Computed values

- monoclinic yttrium oxyhydroxide, n-type conduction: HSE06+SOC highest power factor over relaxation time (with a coefficient of at least 100 microvolt per K, 300 K) 2.9 ×10¹⁰ W/(m K² s), highest power factor over relaxation time (with a coefficient of at least 100 microvolt per K, 600 K) 7.9 ×10¹⁰ W/(m K² s)